PET-OMat-S (machine-learned potential) predicts that CaCo₂Ge₂ [I4/mmm] has a unit-cell volume (10 atoms) of 163.8 Å³ and a volume per atom of 16.38 Å³.
SevenNet-l3i5 (machine-learned potential) gives CdSiSbAs [I2₁2₁2₁] a unit-cell volume (16 atoms) of 447.4 Å³.
PBE predicts that AuIO₄ [C2/c] has a unit-cell volume of 365.3 Å³ and a number of atoms in the cell of 24.
PBEsol predicts that δ-TiN has a unit-cell volume of 74.87 Å³ and a number of atoms in the cell of 8.